According to DFT-r2SCAN, GaNbO4 [I-4] has a cell volume (Z = 2) of 299.1 Å³.
At the r2SCANh level, Ag₂CdSnS₂Se₂ [Fmm2] shows a cell volume of 836.7 Å³, a number of formula units Z of 4 and a volume per atom of 26.15 Å³.
According to PBE+D3, LiC [Immm] has a cell volume (Z = 4) of 91.96 Å³.
According to r2SCAN+rVV10, RbTl3(TeO3)2 [P63/m] has a cell volume (Z = 2) of 472.8 Å³.
At the rev-vdW-DF2 level, Zn2PBr [R3m] shows a cell volume (hexagonal axes, 12 atoms) of 290.9 Å³.
At the DFT-r2SCAN level, Ca₂Mg₁₅Ag₂ [R3̄m] shows a cell volume (hexagonal axes, 57 atoms) of 1365 Å³.
At the DFT-r2SCAN level, 6R-CaGe2 [R-3m] shows a cell volume (hexagonal axes) of 420.8 Å³ and a number of atoms in the cell of 18.
According to WC, YPtAs [P63mc] has a cell volume (Z = 2) of 118.7 Å³ and a volume per atom of 19.78 Å³.
According to DFT-PBE, Au3InGa2Sb2 [Pmm2] has a cell volume (8 atoms) of 198.2 Å³.
According to DFT-PBEsol, Hf₄CuAg₃Ge₈ [I4̄2m] has a cell volume (32 atoms) of 543.3 Å³ and a volume per atom of 16.98 Å³.
At the DFT-r2SCAN level, SrCu₂Sb₂ [P3̄m1] shows a cell volume of 123.5 Å³ and a number of formula units Z of 1.
According to DFT-r2SCAN, Co₂NiRh₅ [I4/mmm] has a cell volume (Z = 2) of 207.4 Å³ and a volume per atom of 12.96 Å³.
According to HSE06+D3(BJ), InSbSe₃ [Cm] has a cell volume (Z = 2) of 248.1 Å³.
According to SCAN, Ba₂YInSe₅ [Cmc2₁] has a cell volume of 1089 Å³ and a number of formula units Z of 4.
At the DFT-r2SCAN level, SrZn2Si2 [P4/nmm] shows a cell volume (10 atoms) of 190.4 Å³.
According to DFT-PBEsol, CdHgSSe [R3m] has a cell volume (hexagonal axes) of 322.2 Å³, a number of formula units Z of 3 and a volume per atom of 26.85 Å³.
According to DFT-PBEsol, Sr₂SeS [P4/mmm] has a cell volume (4 atoms) of 113.2 Å³.
According to r2SCAN+D3(BJ), Ca₃At₂I₄ [P1̄] has a cell volume (9 atoms) of 373.8 Å³ and a volume per atom of 41.53 Å³.
At the rVV10 level, HfMoS₄ [C2/c] shows a cell volume of 491.0 Å³ and a number of atoms in the cell of 24.
At the DFT (LDA) level, Hg4SSe2Te [Amm2] shows a cell volume of 458.2 Å³ and a number of atoms in the cell of 16.
According to DFT-PBE, SiCO₄ [Cc] has a cell volume (24 atoms) of 263.1 Å³ and a volume per atom of 10.96 Å³.
According to DFT-PBE, VZn [Pm3̄m] has a cell volume of 28.26 Å³, a number of formula units Z of 1 and a volume per atom of 14.13 Å³.
At the r2SCAN+rVV10 level, Ga₂Te₂IBr [Cm] shows a cell volume of 424.7 Å³ and a number of formula units Z of 2.
According to DFT-PBEsol, HfNbTi₂Si₄ [Pmmm] has a cell volume (8 atoms) of 121.6 Å³.
According to vdW-DF3-opt2, LaYSeS [R3m] has a cell volume (hexagonal axes, Z = 3) of 290.4 Å³.
At the r2SCAN+D4 level, Ta₂O₃BrCl₃ [Cm] shows a cell volume of 405.2 Å³, a number of formula units Z of 2 and a volume per atom of 22.51 Å³.
According to r2SCAN+rVV10, ScAgSi [F-43m] has a cell volume of 236.5 Å³ and a number of formula units Z of 4.
At the DFT-r2SCAN level, HfPdPt [P3̄m1] shows a cell volume of 102.3 Å³, a number of formula units Z of 2 and a volume per atom of 17.05 Å³.
At the MACE-MPA-0 (machine-learned potential) level, L10 NiFe [P4/mmm] shows a cell volume of 22.77 Å³, a number of atoms in the cell of 2 and a volume per atom of 11.38 Å³.
At the GFN1-xTB (tight binding) level, h-boron nitride shows a cell volume of 37.27 Å³, a number of formula units Z of 2 and a volume per atom of 9.316 Å³.
According to DFT-PBEsol, VWN2 [P-6m2] has a cell volume (4 atoms) of 37.24 Å³ and a volume per atom of 9.309 Å³.
According to vdW-DF3-opt1, CsLiOsO4 [I-4] has a cell volume (Z = 2) of 286.1 Å³.